DFT results

Rb4K2In2O5 [C2/m]
functional: r²SCAN
nearest neighbours (In–O): 2.08 Å
nearest neighbours (K–O): 2.64 Å
nearest neighbours (Rb–O): 2.78 Å

CuFeO₈P₂Rb [P2₁/c]
functional: r2SCAN+U
nearest neighbours (P–O): 1.51 Å
nearest neighbours (Cu–O): 1.92 Å
nearest neighbours (Fe–O): 1.95 Å
nearest neighbours (Rb–O): 2.89 Å

MgNiSn₃ [Cmmm]
functional: r²SCAN
nearest neighbours (Ni–Sn): 2.44 Å
nearest neighbours (Mg–Sn): 3.26 Å

Co₄FeNi₈ [C2/m]
functional: r²SCAN
nearest neighbours (Co–Co): 2.43 Å
nearest neighbours (Co–Ni): 2.45 Å
nearest neighbours (Ni–Ni): 2.45 Å
nearest neighbours (Fe–Co): 2.47 Å

K₄S₈UY₃ [R3̄m]
functional: r2SCAN+rVV10
nearest neighbours (Y–S): 2.76 Å
nearest neighbours (U–S): 2.82 Å
nearest neighbours (K–S): 3.14 Å

C₁₈H₂₂N₄O₈ [P1̄]
functional: r2SCAN+rVV10
nearest neighbours (H–O): 0.98 Å
nearest neighbours (H–N): 1.01 Å
nearest neighbours (C–H): 1.08 Å
nearest neighbours (C–O): 1.26 Å
nearest neighbours (O–N): 1.29 Å
nearest neighbours (C–C): 1.37 Å

La3CoSb [Pm-3m]
functional: r2SCAN+rVV10
nearest neighbours (La–Co): 2.62 Å
nearest neighbours (La–Sb): 3.71 Å

CsPuSnTe₃ [P2₁/m]
functional: r2SCAN+rVV10
nearest neighbours (Sn–Te): 2.84 Å
nearest neighbours (Pu–Te): 3.12 Å
nearest neighbours (Cs–Te): 3.79 Å

Ag₅Cu₂La₄ [P2/m]
functional: r²SCAN
nearest neighbours (Cu–Cu): 2.41 Å
nearest neighbours (Cu–Ag): 2.68 Å
nearest neighbours (Ag–Ag): 2.84 Å
nearest neighbours (La–Cu): 3.08 Å

AgBaSr [C2/m]
functional: r²SCAN
nearest neighbours (Sr–Ag): 3.37 Å
nearest neighbours (Ba–Ag): 3.52 Å

Ag₄CaCl₆ [Cm]
functional: r2SCAN+rVV10
nearest neighbours (Ag–Cl): 2.55 Å
nearest neighbours (Ca–Cl): 2.75 Å

Sn2VF6 [C2/c]
functional: r2SCAN+U
nearest neighbours (Sn–F): 2.09 Å
nearest neighbours (V–F): 2.09 Å

F₅Fe₆O₇ [Pm]
functional: r2SCAN+U
nearest neighbours (Fe–O): 1.86 Å
nearest neighbours (Fe–F): 2.01 Å

C₁₀H₁₀Cl₂Cr₂N₂O₆ [P2₁/c]
functional: r2SCAN+rVV10
nearest neighbours (N–H): 1.03 Å
nearest neighbours (H–C): 1.08 Å
nearest neighbours (C–C): 1.38 Å
nearest neighbours (Cr–O): 1.60 Å
nearest neighbours (Cr–Cl): 2.18 Å

Cd₅Cl₁₆Mn₃ [Cm]
functional: r2SCAN+U+rVV10
nearest neighbours (Mn–Cl): 2.54 Å
nearest neighbours (Cd–Cl): 2.60 Å

δ-Gd₆O₁₂U
functional: r²SCAN
nearest neighbours (U–O): 2.09 Å
nearest neighbours (Gd–O): 2.25 Å